Computed values

| crystal | symmetry | method | remark | result |
|---|---|---|---|---|
| Ba5Cu42P10 | Pmm2, orthorhombic | r²SCAN | - | unit cell volume 846.4 Å³; number of atoms in the cell 57 |
| Cr5Rh | P4/mmm, tetragonal | GGA-PBEsol | doubtful | unit cell volume (Z = 1) 70.39 Å³ |
| Zn2CoFe3O8 | R-3m, rhombohedral | r2SCAN+U | - | unit cell volume (hexagonal axes, 42 atoms) 448.6 Å³; volume per atom 10.68 Å³ |
| TaNbAsP | Imm2, orthorhombic | GGA-PBE | - | unit cell volume 134.2 Å³; number of formula units Z 2 |
| TiCuGeSi | P4/nmm, tetragonal | r2SCAN+rVV10 | - | unit cell volume (8 atoms) 112.5 Å³; volume per atom 14.06 Å³ |
| CoNi2 | I4/mmm, tetragonal | EAM (force field) | - | unit cell volume (Z = 2) 70.77 Å³ |
| Mg2BeZnS4 | R3m, rhombohedral | GGA-PBEsol | - | unit cell volume (hexagonal axes, Z = 6) 936.3 Å³ |
| Ga5PAs4 | R3m | SevenNet-l3i5 (machine-learned potential) | - | unit cell volume (hexagonal axes) 693.3 Å³; number of formula units Z 3; volume per atom 23.11 Å³ |
| FeSn2 | Fddd | r²SCAN | - | unit cell volume (48 atoms) 945.1 Å³ |
| Fe3PtNi4 | C2/m, monoclinic | GGA-PBEsol | - | unit cell volume 182.3 Å³; number of formula units Z 2; volume per atom 11.39 Å³ |
| LaScO3 | C2/m | r²SCAN | - | unit cell volume 326.1 Å³; number of atoms in the cell 20 |
| MoNiP | P-62m, hexagonal | BEEF-vdW | - | unit cell volume 111.6 Å³; number of atoms in the cell 9; volume per atom 12.40 Å³ |
| Au2InSn | R3m, rhombohedral | r²SCAN | - | unit cell volume (hexagonal axes, 12 atoms) 276.8 Å³ |
| ilmenite-type MgGeO3 | R-3 | r²SCAN | - | unit cell volume (hexagonal axes, Z = 6) 290.7 Å³; volume per atom 9.691 Å³ |
| CsSnICl2 | P4/mmm, tetragonal | optB88-vdW | - | unit cell volume (Z = 1) 200.8 Å³ |
| TaPbSe2 | P-6m2 | LDA | - | unit cell volume (Z = 1) 92.70 Å³ |
| Gd5MgAl4 | P4/mmm, tetragonal | r²SCAN | - | unit cell volume 248.1 Å³; number of formula units Z 1 |
| MgAgGaS3 | Cm, monoclinic | r2SCAN0 | - | unit cell volume (12 atoms) 262.2 Å³ |
| K3CuC4 | Ibam | r²SCAN | - | unit cell volume (32 atoms) 759.7 Å³; volume per atom 23.74 Å³ |
| La4CuPdSn8 | Cm | r²SCAN | - | unit cell volume 760.6 Å³; number of atoms in the cell 28; volume per atom 27.17 Å³ |
| ordered Mg0.5Cd0.5S0.75Se0.25 | Cm, monoclinic | PET-OMAD-S (machine-learned potential) | - | unit cell volume (16 atoms) 391.5 Å³ |
| Sr2V3O9 | Cc | r2SCAN+rVV10 | - | unit cell volume (Z = 4) 729.1 Å³ |
| ordered YSc0.5Al0.5N2 | R3m, rhombohedral | MACE-MPA-0 (machine-learned potential) | - | unit cell volume (hexagonal axes, 24 atoms) 297.0 Å³ |
| CdZn3Ni4Pd2Pt2O16 | Pmm2 | r2SCAN+U | - | unit cell volume 312.5 Å³; number of formula units Z 1; volume per atom 11.16 Å³ |